Calculated properties

VMnNi2 (space group P4/mmm)
functional: DFT (r2SCAN)
elastic constant (C11): 224 GPa
elastic constant (C12): 138 GPa
elastic constant (C13): 125 GPa
elastic constant (C33): 311 GPa
elastic constant (C44): 146 GPa
elastic constant (C66): 154 GPa

Ca2BiFeO6 (space group C2/m, no. 12)
functional: r2SCAN+U
elastic constant (C46): -0.8 GPa

La2Mg4RuPt (space group Amm2)
functional: DFT (r2SCAN)
elastic constant (C11): 73.4 GPa
elastic constant (C12): 54.1 GPa
elastic constant (C13): 35.4 GPa
elastic constant (C22): 81.4 GPa
elastic constant (C23): 34.4 GPa
elastic constant (C33): 99.0 GPa

In2TeSe4 (space group I4/m, no. 87)
functional: r2SCAN+rVV10
elastic constant (C11): 51.6 GPa
elastic constant (C12): 3.1 GPa
elastic constant (C13): 11.3 GPa
elastic constant (C33): 80.0 GPa
elastic constant (C44): 13.1 GPa
elastic constant (C66): 17.0 GPa

YMgZn3 (space group Cmcm, no. 63)
functional: DFT (r2SCAN)
elastic constant (C44): 40.5 GPa
elastic constant (C55): 36.8 GPa

Ni4AlAs3 (space group P-6m2, no. 187)
functional: DFT (r2SCAN)
elastic constant (C11): 201 GPa
elastic constant (C12): 131 GPa
elastic constant (C13): 115 GPa
elastic constant (C33): 216 GPa
elastic constant (C44): 75.2 GPa

V2Al3 (space group C2/m, no. 12)
functional: DFT (r2SCAN)
elastic constant (C11): 274 GPa
elastic constant (C12): 96.3 GPa
elastic constant (C13): 51.0 GPa
elastic constant (C22): 204 GPa
elastic constant (C23): 130 GPa
elastic constant (C33): 233 GPa

MgAuGe (space group F-43m, no. 216)
functional: DFT (r2SCAN)
elastic constant (C11): 109 GPa
elastic constant (C12): 70.3 GPa
elastic constant (C44): 34.3 GPa